DFT results

Task: estimate the DFT (r2SCAN) result for Y2RuCu3Ga4 (P-4m2).
Answer: lightness (L*) 78, a* 4, color parameter b* 2 and chroma in the CIE L*a*b* colour space 5

Q: What does DFT (r2SCAN) give for Ca₂Pt₆GeP (Pmmn, #59)?
A: The lightness (L*) is 77, the a* is -3, the color parameter b* is -1 and the chroma in the CIE L*a*b* colour space is 3.